Simulation summary

## CrMnSe4 in C2/m
r2SCAN+rVV10 results
conventional cell volume (12 atoms): 246.7 Å³

## Co4Hf3P4 in Immm, No. 71
DFT-r2SCAN results
volume of the conventional unit cell: 286.0 Å³
number of atoms in the cell: 22

## Ag3BrCl2 in P-6m2, No. 187
PBE+D3(BJ) results
cell volume (6 atoms): 132.2 Å³
volume per atom: 22.03 Å³

## Au16ScY15 in Fm-3m, No. 225
DFT-PBEsol results
unit cell volume: 2836 Å³
number of atoms in the cell: 128

## cesium cadmium phosphate (CsCdPO4) in P63, No. 173
r2SCAN+rVV10 results
volume of the conventional unit cell (Z = 2): 249.5 Å³
volume per atom: 17.82 Å³

## CoTiV3Zr in R3m, No. 160
r2SCAN+rVV10 results
cell volume (hexagonal axes, Z = 3): 266.4 Å³

## EuNb2O6 in P4/mmm, No. 123
MACE-MPA-0 (machine-learned potential) results
unit cell volume: 128.4 Å³
number of atoms in the cell: 9

## cesium tetrabromocuprate (Cs2CuBr4) in Pnma, No. 62
r2SCAN+rVV10 results
cell volume (Z = 4): 1013 Å³

## aluminum (Al) in P6/mmm, No. 191
MACE-MPA-0 (machine-learned potential) results
unit cell volume: 50.55 Å³
number of atoms in the cell: 3

## MoO6Re in P4mm, No. 99
DFT-PBE results
unit cell volume: 110.1 Å³
number of atoms in the cell: 8

## zinc-blende gallium antimonide in F-43m, No. 216
DFT-r2SCAN results
cell volume: 231.1 Å³
number of atoms in the cell: 8

## pyrite-type rhodium dioxide
SevenNet-l3i5 (machine-learned potential) results
cell volume V (Z = 4): 117.5 Å³
volume per atom: 9.788 Å³

## AlGaIn2N4 in I-4, No. 82
DFT-PBEsol results
unit cell volume: 207.8 Å³
number of atoms in the cell: 16

## As2CdSn2 in R-3m, No. 166
DFT-PBEsol results
unit-cell volume (hexagonal axes, Z = 3): 360.3 Å³

## B8 beryllium telluride
DFT-r2SCAN results
unit cell volume: 77.65 Å³
number of atoms in the cell: 4
volume per atom: 19.41 Å³

## Ba2NiPdSb2 in P-6m2, No. 187
MACE-MPA-0 (machine-learned potential) results
conventional cell volume (Z = 1): 176.1 Å³

## Nb2C in P-3m1
rev-vdW-DF2 results
conventional cell volume: 42.05 Å³
number of formula units Z: 1
volume per atom: 14.02 Å³

## 1T-tin diselenide in P-3m1, No. 164
vdW-DF3-opt2 results
unit cell volume (Z = 1): 78.00 Å³
volume per atom: 26.00 Å³

## Cr4MnSe8Zn in F-43m, No. 216
DFT-r2SCAN results
cell volume V: 1190 Å³
number of atoms in the cell: 56
volume per atom: 21.25 Å³

## BC2Mg2 in I4/mmm, No. 139
DFT-r2SCAN results
unit cell volume (Z = 2): 114.5 Å³

## CoFe2MnNi6 in P21/m, No. 11
DFT-PBEsol results
unit cell volume: 215.4 Å³
number of atoms in the cell: 20
volume per atom: 10.77 Å³

## Ir7Al in Immm
PET-MAD-S 1.6 (machine-learned potential) results
unit cell volume (16 atoms): 225.6 Å³

## CsGe2KPd in P-6m2, No. 187
MS2 results
volume of the conventional unit cell (5 atoms): 212.4 Å³

## Zn6SSe2Te3 in Pm
DFT-PBEsol results
unit cell volume (12 atoms): 293.1 Å³